Computed values

compound & symmetry & functional & result \\
\hline
BaMgNi$_2$O$_6$ & R-3, no. 148 & DFT-r2SCAN & unit cell volume (hexagonal axes, Z = 3) 399.6 Å³ \\
BaCa$_2$Al & P2$_1$/m, no. 11 & PET-OMat-S (machine-learned potential) & cell volume V (Z = 2) 316.2 Å³ \\
Li$_2$Ba$_3$V$_4$O$_{13}$ & I4/mmm, no. 139 & PBE+U & unit cell volume 515.7 Å³; number of atoms in the cell 44 \\
In$_3$GaAs$_4$ & P-43m, no. 215 & MACE-MPA-0 (machine-learned potential) & cell volume 225.8 Å³; number of atoms in the cell 8 \\